Sr2CN2Cl2 (space group #12), O_{Cl} defect; r2SCAN with HSE06 band edges; unpaired electrons (charge +1) 0.00; unpaired electrons (charge 0) 1; unpaired electrons (charge -1) 0.00
Ga2TeSe4 (space group #87), N_{Se} defect; r2SCAN+rVV10 with HSE06 band edges (remark: further charges may be stable); unpaired electrons (charge 0) 1; unpaired electrons (charge -1) 0.00
BeZn2O3 (space group #44), O_{i} defect; r2SCAN with HSE06 band edges; unpaired electrons (charge +1) 1; unpaired electrons (charge 0) 0.00; unpaired electrons (charge -1) 1; unpaired electrons (charge -2) 0.00
GeTa2O6 (space group Cc), Cl on O's site, site 4a at 0.42 0.42 0.08; r2SCAN with HSE06 band edges; unpaired electrons (charge +1) 0.00; unpaired electrons (charge 0) 1; unpaired electrons (charge -1) 0.00
beta-SnB4O7, Be_{B} defect, Wyckoff position 4b at (0.25, 0.82, 0.91); r2SCAN with HSE06 band edges (remark: further charges may be stable); unpaired electrons (charge 0) 1; unpaired electrons (charge -1) 0.00
wurtzite InSb, Ni_{In} defect; r2SCAN+rVV10 with HSE06 band edges (remark: further charges may be stable); unpaired electrons (charge 0) 3; unpaired electrons (charge -1) 2
ordered CdTe0.5Se0.5 (space group #115), Se_{Cd} defect; r2SCAN+rVV10 with HSE06 band edges (remark: further charges may be stable); unpaired electrons (charge +1) 1; unpaired electrons (charge 0) 0.00
NbAlBa2O6 (space group #225), Al_{Nb} defect; r2SCAN with HSE06 band edges; unpaired electrons (charge -1) 1; unpaired electrons (charge -2) 0.00
MgCa2As2 (space group #36), C_{As} defect, on the 4a site, fractional coordinates 0, 0.18, 0.75; r2SCAN+rVV10 with HSE06 band edges (remark: further charges may be stable); unpaired electrons (charge 0) 1; unpaired electrons (charge -1) 0.00
tetragonal TiMg2O4, V_{Mg} defect, on the 4a site, fractional coordinates 0, 0.25, 0; r2SCAN with HSE06 band edges; unpaired electrons (charge +3) 1; unpaired electrons (charge +2) 0.00; unpaired electrons (charge +1) 1; unpaired electrons (charge 0) 0.00; unpaired electrons (charge -1) 1; unpaired electrons (charge -2) 0.00
SrB2S4 (space group #14), V_{Sr} defect; r2SCAN with HSE06 band edges; unpaired electrons (charge +2) 0.00; unpaired electrons (charge 0) 0.00; unpaired electrons (charge -1) 1; unpaired electrons (charge -2) 0.00
Cu4Na2S3 (space group #12), P_{S} defect, atomic position 4i: 0.03, 0, 0.77; r2SCAN with HSE06 band edges; unpaired electrons (charge 0) 1; unpaired electrons (charge -1) 0.00
GeSe2O6 (space group #14), Al_{Ge} defect; r2SCAN with HSE06 band edges; unpaired electrons (charge +2) 1; unpaired electrons (charge 0) 1; unpaired electrons (charge -1) 0.00
Mg2CaAs2 (space group #164), As_{i} defect; r2SCAN with HSE06 band edges (remark: further charges may be stable); unpaired electrons (charge +3) 0.00; unpaired electrons (charge +2) 1; unpaired electrons (charge -1) 0.00
In2ZnTe3Se (space group #1), Fe_{Zn} defect; r2SCAN+rVV10 with HSE06 band edges (remark: further charges may be stable); unpaired electrons (charge +1) 5; unpaired electrons (charge 0) 4; unpaired electrons (charge -1) 3
trigonal NbLiO3, Na_{Li} defect; r2SCAN with HSE06 band edges; unpaired electrons (charge +4) 0.00; unpaired electrons (charge +3) 1; unpaired electrons (charge +2) 0.00; unpaired electrons (charge 0) 0.00